DFT results

* HfS₂/WSeS van der Waals heterostructure: r²SCAN+rVV10 binding energy Eb 15.6 meV Å⁻², vertical distance between the layers 3.34 angstrom, interface dipole 0.0207 eV